Calculated properties

Formula & Symmetry & Case & Method & Result \\
\hline
BiRhS$_2$ & P3m1 & - & r²SCAN+rVV10 & average Bader volume per Bi atom 29.9 Å3; average Bader volume per Rh atom 13.7 Å3; average Bader volume per S atom 20.0 Å3 \\
ordered Nb2Te2Se0.5S0.5 & P2/m, #10 & 2 + 2 superlattice & DFT (r2SCAN) & ρ 7.086 g cm⁻³; mean nearest-neighbour distance 2.661 angstrom; cell parameter a 10.34 angstrom; b-axis lattice constant 3.496 angstrom; c 13.10 angstrom; β (conventional cell) 100.6 degrees \\